Calculated properties

[MACE-MPA-0 (machine-learned potential)] ScRh4Al3 (R-3m): lowest optical phonon at the zone centre (negative if imaginary) = 123.5 cm⁻¹
[r2SCAN] trigonal NaGeO6I (P312, trigonal), -1% biaxial strain parallel to (0001): lowest optical phonon at the zone centre (negative if imaginary) = 164.5 cm⁻¹
[PBEsol] In2Ga3AlP6 (P3m1): lowest optical phonon at the zone centre (negative if imaginary) = 39.61 cm⁻¹
[PBEsol] orthorhombic Mg2Zn3Se4Te (Imm2, orthorhombic), at p = 2 GPa: lowest optical phonon at the zone centre (negative if imaginary) = 37.59 cm⁻¹, mean electronic relative permittivity = 6.493, long-wavelength refractive index (mean over directions) = 2.548